Calculated properties

CaY2Zn2Au in I4mm was studied in DFT (PBEsol), where its unit cell volume (Z = 4) equals 539.6 Å³.